Simulation summary

According to HSE06 with spin–orbit coupling, ZrGeSe3S (Cmc2_1, no. 36) has an undoped Seebeck coefficient at 600 K in the density-of-states scattering model of 700 uV/K and an undoped Seebeck coefficient at 900 K in the density-of-states scattering model of 482 uV/K.

According to HSE06 with spin–orbit coupling, GeAs2Se4 (R-3m, no. 166) has an undoped Seebeck coefficient at 600 K in the density-of-states scattering model of -560 uV/K and an undoped Seebeck coefficient at 900 K in the density-of-states scattering model of -359 uV/K.

At the r2SCAN with spin–orbit coupling level, BiAgS2 (R-3m, no. 166) (remark: The undoped crystal's own electrons and holes change the coefficient by 10 μV/K or more up to 10¹⁹ per cm³ at 600 K and up to 10²⁰ at 900 K, and the second set's often at heavier doping and lower temperature too. Those values hang on the gap, and on giving electrons and holes the same relaxation time. r2SCAN usually makes a gap too narrow. HSE06 gives these bands a gap of 0.67 eV) shows an undoped Seebeck coefficient at room temperature in the density-of-states scattering model of -518 uV/K, an undoped Seebeck coefficient at 600 K in the density-of-states scattering model of -244 uV/K and an undoped Seebeck coefficient at 900 K in the density-of-states scattering model of -145 uV/K.

According to HSE06 with spin–orbit coupling, SbSeI (Pnma) has an undoped Seebeck coefficient at 900 K in the density-of-states scattering model of -969 uV/K.

At the r2SCAN with spin–orbit coupling level, alpha-WO3 (P4/nmm, no. 129) (remark: The undoped crystal's own electrons and holes change the coefficient by 10 μV/K or more up to 10¹⁸ per cm³ at 600 K and up to 10¹⁹ at 900 K, and the second set's often at heavier doping and lower temperature too. Those values, of which some even have their sign reversed, hang on the gap, and on giving electrons and holes the same relaxation time. r2SCAN usually makes a gap too narrow. HSE06 gives these bands a gap of 1.70 eV) shows an undoped Seebeck coefficient at 600 K in the density-of-states scattering model of -776 uV/K and an undoped Seebeck coefficient at 900 K in the density-of-states scattering model of -542 uV/K.

According to HSE06 with spin–orbit coupling, SnMgTe2 (R-3m, no. 166) has an undoped Seebeck coefficient at room temperature in the density-of-states scattering model of 3 uV/K, an undoped Seebeck coefficient at 600 K in the density-of-states scattering model of 20 uV/K and an undoped Seebeck coefficient at 900 K in the density-of-states scattering model of 23 uV/K.

According to r2SCAN with spin–orbit coupling, Ca5P3F (P6_3/mcm, no. 193) has an undoped Seebeck coefficient at 600 K in the density-of-states scattering model of 814 uV/K and an undoped Seebeck coefficient at 900 K in the density-of-states scattering model of 535 uV/K.

According to r2SCAN with spin–orbit coupling, BiMgBa2Sb (Cmc2_1, no. 36) (remark: The undoped crystal's own electrons and holes change the coefficient by 10 μV/K or more up to 10¹⁸ per cm³ at 900 K, and the second set's often at heavier doping and lower temperature too. Those values hang on the gap, and on giving electrons and holes the same relaxation time. r2SCAN usually makes a gap too narrow. HSE06 gives these bands a gap of 0.82 eV) has an undoped Seebeck coefficient at 600 K in the density-of-states scattering model of -236 uV/K and an undoped Seebeck coefficient at 900 K in the density-of-states scattering model of -202 uV/K.

At the HSE06 with spin–orbit coupling level, Bi2ZnBa (I4/mmm, no. 139) shows an undoped Seebeck coefficient at room temperature in the density-of-states scattering model of 41 uV/K, an undoped Seebeck coefficient at 600 K in the density-of-states scattering model of 25 uV/K and an undoped Seebeck coefficient at 900 K in the density-of-states scattering model of -6 uV/K.

At the r2SCAN with spin–orbit coupling level, cubic SnMg2 (remark: The undoped crystal's own electrons and holes change the coefficient by 10 μV/K or more up to 10¹⁹ per cm³ at 300 K, up to 10²⁰ at 600 K and up to 10²⁰ at 900 K, and the second set's often at heavier doping and lower temperature too. Those values, of which some even have their sign reversed, hang on the gap, and on giving electrons and holes the same relaxation time. r2SCAN usually makes a gap too narrow. HSE06 gives these bands a gap of 0.03 eV) shows an undoped Seebeck coefficient at room temperature in the density-of-states scattering model of -8 uV/K, an undoped Seebeck coefficient at 600 K in the density-of-states scattering model of -8 uV/K and an undoped Seebeck coefficient at 900 K in the density-of-states scattering model of -10 uV/K.

At the r2SCAN with spin–orbit coupling level, SrBiCuSe3 (P21/m) (remark: The undoped crystal's own electrons and holes change the coefficient by 10 μV/K or more up to 10¹⁸ per cm³ at 300 K, up to 10¹⁹ at 600 K and up to 10²⁰ at 900 K, and the second set's often at heavier doping and lower temperature too. Those values, of which some even have their sign reversed, hang on the gap, and on giving electrons and holes the same relaxation time. r2SCAN usually makes a gap too narrow. HSE06 gives these bands a gap of 0.93 eV) shows an undoped Seebeck coefficient at room temperature in the density-of-states scattering model of -569 uV/K, an undoped Seebeck coefficient at 600 K in the density-of-states scattering model of -279 uV/K and an undoped Seebeck coefficient at 900 K in the density-of-states scattering model of -176 uV/K.

According to r2SCAN with spin–orbit coupling, AuSr2Sb (Fm-3m, no. 225) (remark: The undoped crystal's own electrons and holes change the coefficient by 10 μV/K or more up to 10¹⁸ per cm³ at 600 K and up to 10¹⁹ at 900 K, and the second set's often at heavier doping and lower temperature too. Those values hang on the gap, and on giving electrons and holes the same relaxation time. r2SCAN usually makes a gap too narrow. HSE06 gives these bands a gap of 0.70 eV) has an undoped Seebeck coefficient at 600 K in the density-of-states scattering model of 142 uV/K and an undoped Seebeck coefficient at 900 K in the density-of-states scattering model of 165 uV/K.

At the r2SCAN with spin–orbit coupling level, Bi2Se2S (Immm) (remark: The undoped crystal's own electrons and holes change the coefficient by 10 μV/K or more up to 10¹⁹ per cm³ at 300 K, up to 10²⁰ at 600 K and up to 10²⁰ at 900 K, and the second set's often at heavier doping and lower temperature too. Those values, of which some even have their sign reversed, hang on the gap, and on giving electrons and holes the same relaxation time. r2SCAN usually makes a gap too narrow. HSE06 gives these bands a gap of 0.10 eV) shows an undoped Seebeck coefficient at room temperature in the density-of-states scattering model of -78 uV/K, an undoped Seebeck coefficient at 600 K in the density-of-states scattering model of -69 uV/K and an undoped Seebeck coefficient at 900 K in the density-of-states scattering model of -63 uV/K.